Simulation summary

Within PET-OMat-S (machine-learned potential), the cobalt aluminum silicide CoAlSi (Pnma, #62) is found to have a unit cell volume of 163.0 Å³, a number of atoms in the cell of 12 and a volume per atom of 13.58 Å³.
Within optB88-vdW, the Au-Zn compound Au₃Zn (P-6m2, #187) is found to have a volume of the unit cell (Z = 1) of 68.09 Å³.
Within r²SCAN, the copper cadmium tin telluride Cu₂CdSnTe₄ (I-42m, #121) is found to have a unit cell volume of 484.2 Å³ and a number of atoms in the cell of 16.
Within r2SCAN+SOC, the Ca-Au-Ga compound Ca₄AuGa (P4/mmm, #123) is found to have a unit-cell volume (Z = 1) of 179.2 Å³ and a volume per atom of 29.86 Å³.
Within r2SCAN+rVV10, Sc₇PBr₁₂ (R-3, #148) is found to have a conventional cell volume (hexagonal axes) of 1531 Å³ and a number of atoms in the cell of 60.
Within r²SCAN, V2TiSi2C5 (P3m1) is found to have a conventional cell volume of 113.3 Å³, a number of formula units Z of 1 and a volume per atom of 11.33 Å³.
Within r²SCAN, Na₂MgGeTe₄ (I-42m, #121) is found to have a unit cell volume (Z = 2) of 481.6 Å³.
the iron nickel oxide FeNi₃O₄ (Pm-3m, #221) was studied in GGA-PBE (remark: not the ground state), where its cell volume V (Z = 1) equals 76.87 Å³.
Within r²SCAN, the cesium lithium yttrium oxide CsLiY₂O₄ (Cmcm, #63) is found to have a volume of the conventional unit cell of 486.4 Å³, a number of formula units Z of 4 and a volume per atom of 15.20 Å³.
Tl₂NiSi₂O₆ (Fdd2, #43) was studied in PBE+U, where its unit cell volume equals 1414 Å³ and its number of formula units Z equals 8.
the Co-Zn-Sn compound CoZnSn (Ama2, #40) was studied in r2SCAN+rVV10, where its cell volume (12 atoms) equals 198.4 Å³.
Within r²SCAN, CdAlSbTe (Pmn2₁, #31) is found to have a cell volume V of 257.0 Å³ and a number of atoms in the cell of 8.
Within r²SCAN, the Sc-Co-Ga compound Sc₂Co₂Ga (Immm, #71) is found to have a unit cell volume (Z = 2) of 156.9 Å³ and a volume per atom of 15.69 Å³.
Be₃ZnTe₃S (Ima2, #46) was studied in r²SCAN, where its unit cell volume (32 atoms) equals 699.3 Å³.
Pd4Te (P-421c) was studied in r²SCAN, where its conventional cell volume equals 171.7 Å³ and its number of formula units Z equals 2.
Within r²SCAN, the Hf-Pt-Cu compound HfPt₂Cu (Pmmn, #59) is found to have a cell volume of 123.9 Å³ and a number of atoms in the cell of 8.